{"formula": "CaPt2SrZn2", "sg": "P-3m1, No. 164", "xc": "r2SCAN", "remark": "metallic, and in good metals electrons carry most of the heat", "bulk-to-shear modulus ratio": 2.58, "speed of longitudinal sound waves [km s⁻¹]": 3.56, "transverse elastic wave velocity vt [km s⁻¹]": 1.80, "average speed of sound [km s⁻¹]": 2.02, "θD [K]": 215, "amorphous limit of the lattice thermal conductivity [W m-1 K-1]": 0.51}
{"formula": "Au6Ca2La", "sg": "P6/mmm, No. 191", "xc": "r2SCAN", "G [GPa]": 14.4, "elastic modulus [GPa]": 40.6, "transverse contraction ratio": 0.41, "crystallographic density Dx [g/cm3]": 11.1, "incompressibility K [GPa]": 60.9, "AU": 2.7}
{"formula": "C2SbSeTi4", "sg": "P-6m2, No. 187", "xc": "r2SCAN", "Vzz at the C nucleus [×10²¹ V/m²]": 0.22, "electric field gradient asymmetry η at the carbon nucleus": 0.00, "Vzz at the Sb nucleus [×10²¹ V/m²]": -25.9, "electric field gradient asymmetry η at the antimony nucleus": 0.00, "magnitude of CQ(Sb) [MHz]": 340, "Sb NQR frequency ν_NQR (highest line) [MHz]": 102}
{"formula": "Ni2P4Pd2Ti3", "sg": "Pm, No. 6", "xc": "r2SCAN", "average Bader volume of Ti [Å^3]": 9.7, "average Bader volume of Ni [Å^3]": 11.5, "average Bader volume of Pd [Å^3]": 16.7, "average Bader volume of P [Å^3]": 17.8}
{"formula": "glassy (In2O3)0.77(ZnO)0.23", "xc": "r2SCAN", "remark": "a learned potential made the glass", "ε(0)": 15.945}
{"formula": "Br6Ra2V", "sg": "P21/c, No. 14", "xc": "r²SCAN+U+rVV10", "absolute local spin moment on V including SOC [μB]": 2.57}
{"formula": "V0.5Zr0.5N", "sg": "Fm-3m, No. 225", "case": "random mixed crystal", "xc": "r2SCAN", "mean abs. μ_spin in V spheres [μB]": 1.53}
{"formula": "hexagonal Ti(0001) on top of high-temperature hexagonal BaAl2O4(0001)", "xc": "r²SCAN+rVV10", "remark": "this method failed a lab check: work of separation", "work of separation per unit area [J m⁻²]": 2.50}
{"formula": "NbRb3SeTe3", "sg": "R3m, No. 160", "xc": "PET-OMat-S (machine-learned potential)", "lowest Γ-point phonon frequency excluding acoustic modes (imaginary reported as negative) [cm⁻¹]": 31.28}
{"formula": "Ir6RuV", "sg": "P4/mmm, No. 123", "xc": "PBEsol", "average volume per atom [Å³ per atom]": 13.8}
{"formula": "Na3MoO4F", "sg": "Pnma", "xc": "r2SCAN", "average QTAIM charge of Na [e]": 0.90, "average QTAIM charge of Mo [e]": 2.69, "average QTAIM charge of O [e]": -1.12, "average QTAIM charge of F [e]": -0.89}
{"formula": "ZnMgPN3", "sg": "Cmc21, No. 36", "case": "random mixed crystal", "xc": "r2SCAN", "average nearest-neighbor distance d(Zn–N) [Å]": 2.05, "average nearest-neighbor distance d(Mg–N) [Å]": 2.08}
{"formula": "ZrAgB", "sg": "R3m", "xc": "r2SCAN", "average QTAIM charge of Zr [e]": 1.39, "average QTAIM charge of Ag [e]": -0.46, "average QTAIM charge of B [e]": -0.93}
{"formula": "Al3GaN4", "sg": "P-43m, No. 215", "case": "Si(Ga), defect formation energy minimized over growth conditions", "xc": "r²SCAN with HSE06 band edges", "ΔHf (EF = E_VBM + Eg/2) [eV]": -0.48}
{"formula": "SnTe5Y6", "sg": "C2/m, No. 12", "xc": "r²SCAN+rVV10", "mean energy of the filled tellurium 5s states measured from the Fermi level [eV]": -12.88, "5p orbital population per Te atom (occupied states)": 4.5, "mean energy of the filled tellurium 5p states measured from the Fermi level [eV]": -4.56}
{"formula": "Ag2Au3Ba8", "sg": "Cmmm, No. 65", "xc": "r2SCAN", "intraband plasma frequency [eV]": 2.14, "root-mean-square Fermi velocity [×10⁵ m/s]": 2.84, "λ × ρ0 [×10⁻¹⁶ Ω m²]": 32.2, "minimum plasma frequency [eV]": 2.09, "ħω_p (max) [eV]": 2.18, "resistivity × MFP along the best axis [×10⁻¹⁶ Ω m²]": 31.9}
{"formula": "Ag2CdSiSe2S2", "sg": "Fmm2", "xc": "r2SCAN", "refractive index for light polarized along the a axis": 2.494, "refractive index nb (E ∥ b)": 2.584, "n (E ∥ c)": 2.557}
{"formula": "GaMn3V2", "sg": "Cmmm, No. 65", "xc": "r2SCAN", "G [GPa]": 77, "elastic modulus [GPa]": 181}
{"formula": "AlAu3O6", "sg": "P-1, No. 2", "xc": "MACE-MPA-0+D3(BJ) (machine-learned potential)", "polycrystalline shear modulus in the Voigt-Reuss-Hill approximation [GPa]": 53.21, "VRH Young's modulus [GPa]": 138.7, "Poisson's ratio (Voigt–Reuss–Hill average)": 0.303, "polycrystalline longitudinal elastic wave velocity vl [km s⁻¹]": 4.462, "transverse wave speed cT in a polycrystalline solid [km s⁻¹]": 2.372, "θD from elastic constants [K]": 339.7}
{"formula": "CoFeIr", "sg": "I4mm, No. 107", "xc": "r2SCAN", "absolute local spin moment on Fe including SOC [μB]": 3.14, "absolute local spin moment on Co including SOC [μB]": 2.10, "absolute local spin moment on Ir including SOC [μB]": 0.79, "total spin magnetization with SOC [μB per formula unit]": 5.86}
{"formula": "CoFe3Cr2(PO4)6", "sg": "R3", "xc": "r²SCAN+U", "net magnetic moment μ [μB/atom]": 0.03}
{"formula": "InCuSn", "sg": "F-43m", "xc": "HSE06", "elastic stiffness constant C44 [GPa]": 23.45, "Poisson's ratio (Voigt–Reuss–Hill average)": 0.329, "polycrystalline longitudinal elastic wave velocity vl [km s⁻¹]": 3.592, "transverse wave speed cT in a polycrystalline solid [km s⁻¹]": 1.815, "θD from elastic constants [K]": 216.9}
{"formula": "HfO4Zr", "sg": "Cmmm, No. 65", "case": "Cr(Zr)", "xc": "HSE06", "transition level ε(1−/2−) measured from the VBM [eV]": 4.51, "transition level ε(1−/2−) measured down from the CBM [eV]": 0.80}
{"formula": "amorphous Si78Al22 oxynitride with 70% N", "xc": "r²SCAN with HSE06's shift", "remark": "a learned potential made the glass", "computed optical gap E_opt from Tauc extrapolation [eV]": 4.751, "n (λ = 633 nm)": 1.891}
{"formula": "Ca3MgSn", "sg": "Cmcm, No. 63", "xc": "r2SCAN", "density of states at the Fermi level with spin-orbit coupling [per eV per atom]": 0.45}
{"formula": "InNiZn2", "sg": "P63/mmc, No. 194", "case": "with the lattice vectors of NiZn2Al", "xc": "PBEsol+DMFT", "largest paramagnetic-state d-shell local moment at long times [μB]": 0.000, "max. d-shell μ_inst [μB]": 0.859, "quasiparticle mass renormalization": 1.058}
{"formula": "orthorhombic MgTi2O5(001)/monoclinic Al2Ge2O7(100)", "xc": "r²SCAN+rVV10 with HSE06 band edges", "valence band offset Ev(MgTi2O5) − Ev(Al2Ge2O7) [eV]": -0.181, "conduction band offset Ec(MgTi2O5) − Ec(Al2Ge2O7) [eV]": -1.39}
{"formula": "amorphous HfSiO4/Ga3Ir interface", "xc": "r²SCAN with HSE06 band edges", "remark": "a learned potential made the glass; doubtful", "hole barrier height [eV]": 4.519}
{"formula": "In5Ti2", "sg": "P4/mbm, No. 127", "case": "Sb at infinite dilution", "xc": "r2SCAN", "remark": "it replaces In", "dissolution energy at saturation [eV]": 0.38, "relaxation volume ΔV_rel [Å³ per solute atom]": 0.1}
{"formula": "fergusonite HoO4Ta", "sg": "C2/c, No. 15", "case": "Ho(i)", "xc": "r²SCAN with HSE06 band edges", "no-phonon line energy for hole trapping by the defect in charge state +2 [eV]": 3.74, "Franck–Condon relaxation energy on hole trapping by the +2 charge state [eV]": 0.60, "avg. phonon energy (h⁺ capture at q = +2) [meV]": 61, "lower bound to the Huang-Rhys S factor for hole capture at a centre in charge state +2": 9.8, "classical hole capture barrier from the configuration coordinate diagram (initial charge +2) [eV]": 4.11, "Eem (radiative h⁺ capture, initial charge +2) [eV]": 3.14}
{"formula": "C4F12O5Sb2 (100) surface", "sg": "C2/c, No. 15", "xc": "r²SCAN+D4", "E_surf [J m⁻²]": 0.09}
{"formula": "Al2GaNi4Y (11-20) surface", "sg": "R-3m, No. 166", "case": "slab thickness = 6.0 Å", "xc": "HSE06", "remark": "doubtful: it includes the strain energy of another functional's geometry", "E_surf [J m⁻²]": 1.66}